DFT results

HSE06 predicts that orthorhombic ScZr₄Tl (#65) has a unit cell volume (Z = 2) of 279.0 Å³.